| Compound | Space group | System | Functional | Remark | Result |
|---|---|---|---|---|---|
| SrPt3Ag2 | P6/mmm | - | r²SCAN | - | plasma frequency 4.35 eV; rms Fermi velocity 6.74 ×10⁵ m/s; resistivity times mean free path 18.7 ×10⁻¹⁶ Ω m²; lowest plasma frequency 4.06 eV; highest plasma frequency 4.49 eV; resistivity times mean free path along best axis 17.2 ×10⁻¹⁶ Ω m² |
| Rb2Se2O7(010) slab | C2/c, No. 15 | - | r²SCAN | - | surface energy 0.19 J/m2 |
| CaYSc | C2/m | - | r²SCAN | - | nearest neighbours (Sc–Sc) 3.11 Å; nearest neighbours (Y–Sc) 3.40 Å; nearest neighbours (Ca–Sc) 3.46 Å |
| SrNiF5 | P21/c, No. 14 | - | r2SCAN+U | - | hole mass (at 2° from c) 0.93 m_e; hole mass (at 2° from the normal to the bc plane) 31 m_e |
| Fr2CuAgO4 | Amm2 | +2% uniaxial strain along [100] | HSE | - | longest distance from O to its first shell of neighbours 1.994 Å; mean transverse strain -0.455 % |
| SrCaAgZn | Amm2 | - | r²SCAN | - | shear modulus 13.0 GPa; Young's modulus 34.3 GPa; Poisson ratio 0.32; density 4.29 g/cm³; hydrostatic bulk modulus 30.7 GPa; universal anisotropy index 0.53 |
| La2PdAu2 | C2/m, No. 12 | - | r²SCAN | - | plasma frequency 3.06 eV; rms Fermi velocity 3.95 ×10⁵ m/s; resistivity times mean free path 22.7 ×10⁻¹⁶ Ω m²; lowest plasma frequency 2.42 eV; highest plasma frequency 3.69 eV; resistivity times mean free path along best axis 15.8 ×10⁻¹⁶ Ω m² |
| Ga2AsSb | P3m1, No. 156 | +1.2% uniaxial strain along [11-20] | MACE-MPA-0 (machine-learned potential) | without LO-TO splitting | highest zone-center phonon frequency 232 cm-1 |
| ZnGaAlTe2Se2 | P1, No. 1 | - | r2SCAN and r2SCAN+rVV10 | - | highest polar longitudinal frequency 371 cm-1 |
| SrHf4S8 | C2/m, No. 12 | - | r2SCAN+rVV10 | - | permittivity at 633 nm (ε1) 4.6; permittivity at 633 nm (ε2) 0.22 |
| PtPS(100) slab | Pbcn, No. 60 | - | r²SCAN | - | surface energy 0.05 J/m2 |
| cesium hydride (CsH) | Pm-3m, No. 221 | - | r2SCAN+rVV10 | - | electron density of states mass 1.2 m_e; effective density of conduction states at 300 K 3.3e+19 per cm³; distance to the next conduction band 0.00 eV; hole mass 0.54 m_e; hole density of states mass 0.51 m_e; effective density of valence states at 300 K 9.2e+18 per cm³ |
| BaSc2(SeO3)4 | P-1, No. 2 | - | r²SCAN | - | strongest Raman line 882 cm-1; strongest Raman line percent of area 15; strongest Raman line efficiency 120 ×10⁻⁹ per cm per sr; total Raman efficiency 790 ×10⁻⁹ per cm per sr; mean electronic permittivity 3.34 |
| C36H12F4N4 | P-1, No. 2 | - | r2SCAN+rVV10 | - | hole mass (at 2° from a) 1.6 m_e; hole mass (along b) 2.6 m_e; hole mass (at 2° from the normal to the ab plane) 26 m_e |
| C18H12N6O4Zn | C2, No. 5 | conduction-band electrons | r2SCAN+SOC | The electrons are so heavy that they may hop rather than move in bands, which the calculation assumes | highest power factor over relaxation time (300 K) 4.0 ×10¹⁰ W/(m K² s); highest power factor over relaxation time (600 K) 3.5 ×10¹⁰ W/(m K² s); highest power factor over relaxation time (900 K) 3.1 ×10¹⁰ W/(m K² s) |
| Zr2Ga2Al | P4/mbm, No. 127 | - | r²SCAN | - | reflectance (450 nm) 49 %; reflectance (550 nm) 51 %; reflectance (633 nm) 52 %; reflectance (650 nm) 52 % |